Simulation summary

According to r²SCAN, at 300 K with vibrations, MgNaRbCl$_{4}$ (Pnma, No. 62) has a r2SCAN volume at 300 K including vibrational effects of 32.95 Å^3/atom.
According to r²SCAN+rVV10, at 300 K with vibrations, Zn$_{2}$GeS$_{4}$ (I-42m, No. 121) has a r2SCAN volume at 300 K including vibrational effects of 21.02 Å^3/atom.
At the r²SCAN, at 300 K with vibrations level, ZrGeSi (Cmcm, No. 63) shows a r2SCAN volume at 300 K including vibrational effects of 17.69 Å^3/atom.